Calculated properties

PET-MAD-S 1.6 (machine-learned potential) predicts that CsN₃ in No. 123 has a conventional cell volume of 91.49 Å³ and a number of atoms in the cell of 4.
DFT (r2SCAN) predicts that BiTaO₄ in No. 2 has a conventional cell volume of 326.9 Å³ and a number of formula units Z of 4.
SevenNet-l3i5 (machine-learned potential) predicts that SrPbTi₂O₆ in No. 123 has a conventional cell volume of 123.8 Å³, a number of atoms in the cell of 10 and a volume per atom of 12.38 Å³.
MACE-MPA-0 (machine-learned potential) predicts that FePt₃Ni₂ in No. 123 has a conventional cell volume of 82.06 Å³ and a number of atoms in the cell of 6.
optPBE-vdW gives Cr₃WSb₈ in No. 89 a conventional cell volume of 257.2 Å³ and a number of atoms in the cell of 12.
SOGGA gives ZnIn₂SiN₄ in No. 121 a conventional cell volume of 201.7 Å³ and a number of formula units Z of 2.
DFT (r2SCAN) gives Mg4ZrTi5O16 in P1 a conventional cell volume (26 atoms) of 292.8 Å³.
DFT (r2SCAN) gives Ni₂Be₉B in No. 160 a conventional cell volume (hexagonal axes, 36 atoms) of 280.1 Å³.
DFT (r2SCAN) gives Na₂HgSn in No. 194 a conventional cell volume (Z = 2) of 217.3 Å³.
AM05+U predicts that ordered Cd₀.₅Zn₀.₅S₀.₇₅Se₀.₂₅ in No. 156 has a conventional cell volume of 180.5 Å³ and a number of atoms in the cell of 8.
rev-vdW-DF2 predicts that NiAsSe3 in C2/m has a conventional cell volume (Z = 4) of 418.3 Å³.
DFT (r2SCAN) predicts that FrAgGeO₃ in No. 12 has a conventional cell volume (24 atoms) of 548.9 Å³.
DFT (PBE) gives Ba₃Ni₄P₄ in No. 71 a conventional cell volume of 503.6 Å³ and a number of formula units Z of 2.
DFT (LDA) gives W₂MoSi₆ in No. 21 a conventional cell volume of 236.9 Å³ and a number of formula units Z of 2.
PET-OMat-S (machine-learned potential) predicts that CaNi₂Cu₄ in No. 139 has a conventional cell volume (14 atoms) of 191.2 Å³.
DFT (PBEsol) predicts that ScAsS₄ in No. 82 has a conventional cell volume (12 atoms) of 280.5 Å³.